DFT results

According to DFT-r2SCAN, Pt₂RhMn (space group #123) has an average imaginary part of the interband relative permittivity (800–2500 nm) of 62.